SnInPd2 (P4/mmm), using the Pd2InAl cell parameters; LAK; density of states within about 0.2 eV of the Fermi level: 0.282 states/eV per atom
Hf2FeAl3 (P63/mmc); r2SCAN + SOC; orbital moments (spins along c, Fe): 0.084 μB; orbital moments (spins along [120], Fe): 0.076 μB